Simulation summary

Formula & Symmetry & Functional & Theoretical band gap [eV] \\
\hline
Li$_{8}$NpS$_{6}$ & R$\bar{3}$ & r²SCAN & 1.5 \\